DFT results

When Mo2ZrO8 (space group P-31c, No. 163) is calculated with r²SCAN+rVV10, the net magnetic moment is 0.00 μB/formula unit. When NbTi2 (space group I4/mmm, No. 139) is calculated with PBE, the net magnetic moment is 0.00 μB/formula unit. When SnNiPt3Co3 (space group Amm2, No. 38) is calculated with r2SCAN (remark: another spin order may be lower), the net magnetic moment is 6.84 μB/formula unit. We ran r2SCAN on W5TaSi2 (space group Pmma, No. 51) and found that its net magnetic moment is 0.00 μB/formula unit. We ran r2SCAN on PrCu3Ga2 (space group Cmmm) (remark: 4f moments left out) and found that its net magnetic moment is 0.00 μB/formula unit. When MgTi3Co4 (space group R-3m) is calculated with r2SCAN (remark: doubtful), the net magnetic moment is 2.03 μB/formula unit. We ran r2SCAN on Ge3SiO8 (space group P2_1/c, No. 14) and found that its net magnetic moment is 0.00 μB/formula unit. When hexagonal GaTe (space group P63/mmc) is calculated with r²SCAN+rVV10, the net magnetic moment is 0.00 μB/formula unit. When RhTeCl (space group P6_3mc, No. 186) is calculated with r²SCAN+D4, the net magnetic moment is 0.00 μB/formula unit. We ran PBEsol+SOC on Ga2Co4VMg (space group P4/mmm, No. 123) (remark: another spin order may be lower) and found that its net magnetic moment is 1.01 μB/formula unit. When VSeTe (space group P3m1, No. 156) is calculated with MN15-L, the net magnetic moment is 1.28 μB/formula unit. When HfTi3CrN5 (space group I4mm, No. 107) is calculated with r2SCAN (remark: another spin order may be lower), the net magnetic moment is 2.46 μB/formula unit.